DFT results

According to r2SCAN + SOC, Ni8Pt2Cu in C2/m has a spin magnetisation of 0.60 T.
At the r2SCAN+rVV10 level, Ca3SbAs in Cmce shows a mean Bader basin volume (Ca) of 16.0 Å³, a mean Bader basin volume (Sb) of 56.0 Å³ and a mean Bader basin volume (As) of 43.9 Å³.
At the r²SCAN level, Ba5NiAu in C2/c shows a states at the Fermi level per eV per atom of its element (Ba 5d) of 0.59, a states at the Fermi level per eV per atom of its element (Ni 3d) of 0.12 and a states at the Fermi level per eV per atom of its element (Au 5d) of 0.021.
At the r²SCAN level, Rh5Co in P-3m1 shows a density of states within about 0.2 eV of the Fermi level of 1.159 states/eV per atom, a spin polarisation near the Fermi level of -12.96 % and a largest spin moment on one atom of 2.127 μB.
According to r2SCAN+rVV10 shifted to the HSE06 gap, C20H14ClNO2 in P-1 has a refractive index at long wavelengths of 1.91, an electronic permittivity of 3.64, a refractive index at 589 nm of 2.03, a birefringence at long wavelengths of 0.420, a birefringence at 589 nm of 0.593 and a Abbe number of 7.6.
According to r²SCAN, CuCr4GeS8 in F-43m (at T = 300 K) has a frequency below which heat is carried in 100 nm grains (50%) of 76 cm-1 and a frequency below which heat is carried in 100 nm grains (90%) of 186 cm-1.
At the r²SCAN level, GaNbO4 in I-4 (-1% [110] uniaxial strain) shows a calculated smallest direct gap of 5.622 eV.
At the r²SCAN level, BiOsSe in P2_1/c shows an elastic constant (C11) of 232 GPa, an elastic constant (C12) of 75.4 GPa, an elastic constant (C13) of 72.8 GPa, an elastic constant (C22) of 279 GPa, an elastic constant (C23) of 63.1 GPa and an elastic constant (C33) of 244 GPa.
At the r2SCAN+rVV10 level, InCrTe2 in P-3m1 shows a mean Bader basin volume (In) of 27.6 Å³, a mean Bader basin volume (Cr) of 12.7 Å³ and a mean Bader basin volume (Te) of 34.9 Å³.
According to r2SCAN+U, V(BF4)2 in C2/c has a site moments (V) of 2.31 μB.
According to r²SCAN, Zr2TiGa in P4/mmm has a plasma frequency of 2.36 eV, a rms Fermi velocity of 3.23 ×10⁵ m/s, a resistivity times mean free path of 30.2 ×10⁻¹⁶ Ω m², a lowest plasma frequency of 2.34 eV, a highest plasma frequency of 2.37 eV and a resistivity times mean free path along best axis of 29.8 ×10⁻¹⁶ Ω m².
According to r2SCAN with HSE06 band edges, the largely disordered BeZn/HfO2 interface, interfacial oxygen 7 nm⁻² (remark: a learned potential made the glass; doubtful) has a hole barrier of 4.236 eV.
At the r²SCAN level, Sr3Ni6Si2P4 in Immm shows a width of hyperbolic range of 0.00 eV and a mean interband ε2 from 800 to 2500 nm of 30.
According to r2SCAN+rVV10, the Pt(111)/Ra(111) interface has a work of separation of 2.86 J/m², a shortest distance across of 2.80 Å and a contact potential of 3.59 eV.
At the r2SCAN+rVV10 level, Na2SrBr2Cl2 in C2/m shows an electron mass (along b) of 0.38 m_e, an electron mass (normal to the bc plane) of 0.39 m_e and an electron mass (along c) of 0.40 m_e.
According to r²SCAN, BAlAs2 in Pmm2 (biaxially strained by +3% in the (001) plane) (remark: without LO-TO splitting) has a highest zone-center phonon of 611 cm-1.